## SrAuAg₂ in R3m
PBEsol results
unit cell volume (hexagonal axes): 285.6 Å³
number of atoms in the cell: 12

## cubic TiBr₄
OFR2 results
unit cell volume: 1377 Å³
number of atoms in the cell: 40

## TaCu in R3̄m
PET-OMat-S (machine-learned potential) results
unit cell volume (hexagonal axes, Z = 3): 93.56 Å³
volume per atom: 15.59 Å³

## KGaS₂ in I4/mcm
HISS results
unit cell volume (Z = 4): 370.4 Å³

## NiPt₇GeSi₇ in Pm
PBE results
unit cell volume (16 atoms): 243.1 Å³

## CaSn2BiSb in P21/m
PBEsol results
unit cell volume: 277.2 Å³
number of atoms in the cell: 10
volume per atom: 27.72 Å³

## Pb₂SeTe in P4/nmm
MS-PBEl results
unit cell volume: 257.1 Å³
number of formula units Z: 2

## SrCaAg in I4mm
PBEsol results
unit cell volume: 194.6 Å³
number of atoms in the cell: 6

## VAg in P4/nmm
LDA results
unit cell volume (4 atoms): 57.61 Å³

## PbSn in F222
PBEsol results
unit cell volume (40 atoms): 1164 Å³

## NaBe4As3 in P4/mmm
LDA results
unit cell volume: 124.6 Å³
number of atoms in the cell: 8

## Mg2NbO3 in C2/m
PBEsol results
remark: doubtful: it relaxed to a cell whose proportions differ from the given one's by over 8%
unit cell volume: 118.4 Å³
number of atoms in the cell: 12